First-principles data

## Y2BaGeN4 [Cmcm, no. 63], at 300 K
r²SCAN results
cutoff frequency for 50% of the phonon heat transport: 65 cm-1
cutoff frequency for 90% of the phonon heat transport: 216 cm-1